Computed values

formula & symmetry & method & result \\
\hline
KPbF3 & Pm-3m & GGA-PBEsol & unit cell volume 107.8 Å³; number of atoms in the cell 5 \\
CoAgCu$_4$ & P4mm, No. 99 & r2SCAN+rVV10 & unit cell volume (Z = 1) 73.39 Å³ \\